First-principles data

Within r²SCAN, Ca3BSbO3 (space group P63/mmc) is found to have a volume of 18.2 Å3/atom.
Within r²SCAN, SrP3 (space group C2/m) (at 3 GPa) is found to have a volume of 21.1 Å3/atom.
Within GGA-PBEsol, Ni3Si (space group Pm-3m) is found to have a volume of 10.4 Å3/atom.
ordered RuSi0.75Ge0.25 (space group R3) (+1.2% uniaxial strain along [1-100]) was studied in GGA-PBEsol, where its volume equals 13.3 Å3/atom.